Formula	Symmetry	Functional	Result
LaW₂Si₂C	P4/mmm, no. 123	OFR2	cell volume V (Z = 1) 97.19 Å³
cubic GaP	-	LDA	cell volume V (8 atoms) 160.6 Å³
WMo₂Si₆	Fmmm, no. 69	PET-MAD-S 1.6 (machine-learned potential)	cell volume V 478.7 Å³; number of atoms in the cell 36
ordered Al₀.₇₅In₀.₂₅As	P4̄3m, no. 215	PW91	cell volume V 198.4 Å³; number of atoms in the cell 8
YH₂S₂Cl	P2₁/m, no. 11	GGA-PBEsol	cell volume V 215.2 Å³; number of formula units Z 2
Li3Ni2SbO6	C2/m	r²SCAN+U	cell volume V 224.6 Å³; number of formula units Z 2
ordered In₀.₇₅Ga₀.₂₅N	P6₃mc, no. 186	MACE-MPA-0+D3(BJ) (machine-learned potential)	cell volume V 233.0 Å³; number of atoms in the cell 16
WAl₅	P6₃22, no. 182	GGA-PBE	cell volume V (Z = 2) 185.6 Å³
Hf₂ZrTaO₈	Pmm2, no. 25	SevenNet-0 (machine-learned potential)	cell volume V (12 atoms) 134.8 Å³
InB₃As₂Sb₂	C2, no. 5	LDA	cell volume V (Z = 2) 294.8 Å³
Zr₂Au₂C	R3̄m, no. 166	HSE	cell volume V (hexagonal axes, 15 atoms) 260.7 Å³; volume per atom 17.38 Å³
Mo₂NiC₂	I4/mmm, no. 139	r²SCAN	cell volume V (10 atoms) 108.9 Å³
AgCuZnSiSe₄	I4̄, no. 82	HSE	cell volume V 368.0 Å³; number of atoms in the cell 16
CuAg₃Ge₂S₄Te₂	P1, no. 1	MACE-MPA-0 (machine-learned potential)	cell volume V 298.0 Å³; number of atoms in the cell 12
alpha-V₂O₅	Pmmn, no. 59	r²SCAN+D3(BJ)	cell volume V (Z = 2) 174.2 Å³
Mn₃Co₅NiGe₃	Imm2, no. 44	r²SCAN	cell volume V (24 atoms) 279.6 Å³